DFT results

crystal, theory, incompressibility [GPa], measured
alpha-Al2O3, r2SCAN meta-GGA, 256, "bulk modulus 257 GPa (corundum, isothermal)"